{"compound": "a-As-Se-Ge (34 at.% Se and 20 at.% Ge, balance As)", "method": "r²SCAN+rVV10", "remark": "a learned potential made the glass", "electronic dielectric constant": 10.2, "static dielectric constant": 14.1}
{"compound": "a-SiMgON (26.1 at.% Si, 15.3 at.% Mg, 41 at.% O and 17.6 at.% N)", "method": "r²SCAN+rVV10", "remark": "a learned potential made the glass", "electronic dielectric constant": 2.95, "static dielectric constant": 7.85}
{"compound": "amorphous tantalum hafnium zirconium oxide (Hf/(Ta+Hf+Zr) = 0.25, Zr/(Ta+Hf+Zr) = 0.21)", "method": "r²SCAN+rVV10", "remark": "a learned potential made the glass", "electronic dielectric constant": 4.34, "static dielectric constant": 21.0}
{"compound": "amorphous silicon boron aluminum oxide (B/(Si+B+Al) = 0.45, Al/(Si+B+Al) = 0.05)", "method": "r²SCAN+rVV10", "remark": "a learned potential made the glass; the cells have voids", "electronic dielectric constant": 2.17, "static dielectric constant": 3.79}
{"compound": "a-Zr-Si-O (cation ratio Zr:Si = 79:21)", "method": "r²SCAN+rVV10", "remark": "a learned potential made the glass", "electronic dielectric constant": 4.21, "static dielectric constant": 19.7}
{"compound": "a-SiBON (24.5 at.% Si, 16.3 at.% B, 30.8 at.% O and 28.4 at.% N)", "method": "r²SCAN+rVV10", "remark": "a learned potential made the glass", "electronic dielectric constant": 2.90, "static dielectric constant": 5.29}